| formula | symmetry | method | direction-averaged optical dielectric constant | long-wavelength index of refraction (isotropic average) |
|---|---|---|---|---|
| trigonal CsSrInI$_{6}$ | P312, No. 149 | PBEsol+D3(BJ) | 3.369 | 1.835 |